{"formula": "tetragonal VPt9In2", "sg": "P4/mmm", "xc": "r²SCAN", "cell volume [Å³]": 188.2, "number of atoms in the cell": 12}
{"formula": "orthorhombic MnPt4Cd3", "sg": "Pmmm", "xc": "MACE-MPA-0 (machine-learned potential)", "unit cell volume [Å³]": 135.2, "number of formula units Z": 1, "volume per atom [Å³]": 16.91}
{"formula": "trigonal LiYAg2P2", "sg": "P-3m1", "xc": "r²SCAN", "unit cell volume [Å³]": 105.5, "number of atoms in the cell": 6}
{"formula": "monoclinic In3Ga3S2Te4", "sg": "Cm", "xc": "r2SCAN+D3(BJ)", "unit-cell volume (24 atoms) [Å³]": 739.3}
{"formula": "hexagonal CsMgH3", "sg": "P63/mmc", "xc": "r²SCAN", "unit cell volume [Å³]": 183.9, "number of atoms in the cell": 10}
{"formula": "ScAgCuSn", "sg": "F-43m", "xc": "BEEF-vdW", "unit cell volume (Z = 4) [Å³]": 299.4}
{"formula": "cubic Kr", "sg": "Fm-3m", "xc": "HSE06+D3", "volume of the unit cell (4 atoms) [Å³]": 222.3}
{"formula": "TiV3O8", "sg": "Immm", "xc": "PBEsol", "cell volume V [Å³]": 235.9, "number of atoms in the cell": 24}
{"formula": "Cu2InAlTe4", "sg": "I-4", "xc": "PBEsol", "cell volume V [Å³]": 450.6, "number of atoms in the cell": 16, "volume per atom [Å³]": 28.16}
{"formula": "Mg3CdHgSeTe4", "sg": "P1", "xc": "r²SCAN", "conventional cell volume (10 atoms) [Å³]": 327.5}
{"formula": "rhombohedral Hf5Al2C3", "sg": "R-3m", "xc": "PBE", "unit-cell volume (hexagonal axes, Z = 3) [Å³]": 475.9}
{"formula": "simple cubic Ge", "xc": "r²SCAN", "conventional cell volume (1 atom) [Å³]": 19.20}